First-principles data

Q: What does r²SCAN give for the Nb-Zr pair (Nb_Hf–Zr_Hf) in monoclinic HfO2?
A: The transition level above valence band (+1/0) is 3.16 eV and the transition level above valence band (0/-1) is 3.74 eV.

Task: estimate the r2SCAN+U result for Mg3NiO4 in Cmmm.
Answer: bulk over shear modulus 1.38, longitudinal sound speed 8.92 km/s, transverse sound speed 5.42 km/s, mean sound speed 5.99 km/s, Debye temperature 849 K and minimum lattice thermal conductivity 2.5 W/(m K)

Q: What does r²SCAN give for YNiAl4 in Cmcm?
A: The plasma energy (a) is 5.2 eV, the plasma energy (b) is 2.9 eV and the plasma energy (c) is 4.7 eV.

Task: estimate the r2SCAN+U+rVV10 result for MgV2Cl6 in C2/m.
Answer: magnetic moment 0.00 μB per atom

Q: What does r²SCAN give for a disordered solid solution of LaLu0.125Sc0.875O3 in Pnma?
A: The mean nearest neighbour distances (Lu–O) is 2.18 Å and the mean nearest neighbour distances (Sc–O) is 2.11 Å.

Q: What does r²SCAN give for Tb5Au2Bi in I4/mcm?
A: The shear modulus is 25.8 GPa, the Young's modulus is 68.5 GPa, the Poisson ratio is 0.33, the density is 10.7 g/cm³, the hydrostatic bulk modulus is 66.1 GPa and the universal anisotropy index is 0.65.

Task: estimate the r²SCAN result for SrNiPd2Ga4 in R-3m.
Answer: formation energy -0.55 eV per atom

Task: estimate the r2SCAN+SOC result for BaSr3Si2 in Pmc2_1 (remark: The undoped crystal's own electrons and holes change the coefficient by 10 μV/K or more up to 10¹⁹ per cm³ at 600 K and up to 10²⁰ at 900 K, and the second set's often at heavier doping and lower temperature too. Those values, of which some even have their sign reversed, hang on the gap, and on giving electrons and holes the same relaxation time. r2SCAN usually makes a gap too narrow. HSE06 gives these bands a gap of 0.56 eV).
Answer: undoped conductivity over relaxation time (300 K) 0.0017 ×10¹⁸ per Ω m s, undoped conductivity over relaxation time (600 K) 0.13 ×10¹⁸ per Ω m s and undoped conductivity over relaxation time (900 K) 0.70 ×10¹⁸ per Ω m s

Q: What does HSE03+SOC give for BaZnGa2Al in I-4m2 (remark: without LO-TO splitting)?
A: The highest zone-center phonon is 248 cm⁻¹.

Q: What does r²SCAN give for Na2MnTeO6 in R3 (ferromagnetic (0001) planes stacked antiferromagnetically)?
A: The largest spin moment on one atom is 2.829 μB and the energy relative to the ferromagnetic start is -0.91 meV per Mn atom.

Task: estimate the r²SCAN result for LaNi3Ga2 in P6/mmm.
Answer: field gradient Vzz (Ga) -8.28 ×10²¹ V/m², field gradient's asymmetry (Ga) 0.45, quadrupole coupling size (Ga) 34.2 MHz and highest NQR line (Ga) 17.7 MHz

Q: What does r2SCAN+rVV10 give for Tl2CuPa2S6 in C2/m?
A: The magnetic moment is 0.09 μB per atom.

Q: What does r2SCAN+U shifted to the HSE06 gap give for Li3Ca2MoO6 in C2/m?
A: The theoretical onset above band gap is 0.22 eV, the onset of direct absorption at 10 per μm is 4.01 eV, the direct absorption at 589 nm is 1.3 per μm and the efficiency of an ideal solar cell 0.5 μm thick by direct absorption is 5.7 %.

Task: estimate the r²SCAN result for Sr5Al9 in R-3m.
Answer: absorption of a small sphere in water (400 to 700 nm) 15 μm²/μm³ and absorption of a small sphere in water (700 to 1350 nm) 5.7 μm²/μm³

Task: estimate the r2SCAN with HSE06 band edges result for Nb on the Hf site in Cu2HfSe3 in C2/m (under the most favorable growth conditions for the defect).
Answer: formation energy with Fermi level in mid gap 1.28 eV

Q: What does r2SCAN+rVV10 give for SrMg2Bi2 in C2/m?
A: The mean Bader basin volume (Sr) is 23.2 Å³, the mean Bader basin volume (Mg) is 8.0 Å³ and the mean Bader basin volume (Bi) is 59.0 Å³.

Q: What does r²SCAN give for Ag3VSe4 in P-43m (remark: signs depend on the cell's orientation)?
A: The second-harmonic coefficient (d14) is 3.71 pm/V.

Q: What does r²SCAN give for CoNi2 in I41/amd?
A: The magnetisation is 1.24 T and the spin polarisation at Fermi level is -66 %.

Task: estimate the r²SCAN result for Mg3BN3 in P4/mmm (uniaxial [001] strain of +2%, laterally clamped).
Answer: energy relative to the unstrained cell 3.523 meV/atom and uniaxial stress, positive in tension 5.509 GPa

Q: What does r²SCAN give for UMg2Rh5 in I4/mmm (face: (0 0 1))?
A: The mean surface energy of the equilibrium shape is 1.82 J/m², the share of the equilibrium shape on its main form of face is 27 %, the flatness of the equilibrium shape is 1.04, the elongation of the equilibrium shape is 1, the sphericity of the equilibrium shape is 0.97 and the formation energy of a 5 nm particle is -0.390 eV per atom.

Task: estimate the r2SCAN+SOC result for Hf3Mn2Ga6 in Pmmn.
Answer: magnetic anisotropy constant 1.00 MJ/m³ and magnetic anisotropy energy 0.57 meV per magnetic atom

Task: estimate the r²SCAN result for YBiO4 in P2_1/c.
Answer: volume 13.2 Å³ per atom

Task: estimate the PET-OMat-S (machine-learned potential) result for PdPt2Pb2 in R-3m.
Answer: bulk modulus 99 GPa

Q: What does r²SCAN give for Sc substituting for Ag in AgAlTe2 in I-42d (1 in 10) (remark: doubtful: the moment doesn't fit the electron count, so bands are partly filled on this k-mesh)?
A: The net spin moment of the cell is 1.75 μB and the largest spin moment on one atom is 0.870 μB.